Co₄Ga₃Sn (No. 123)
functional: DFT (r2SCAN)
ΔEf: -0.04 eV atom⁻¹

cobaltarthurite (CoFe₂(AsO₄)₂(OH)₂·4H₂O)
functional: r2SCAN+U
ΔEf: -1.33 eV atom⁻¹

Tl₃YS₃ (No. 11)
functional: r2SCAN+rVV10
ΔEf: -1.18 eV atom⁻¹

BaHfPb₂O₆ (No. 99)
functional: DFT (r2SCAN)
ΔEf: -2.37 eV atom⁻¹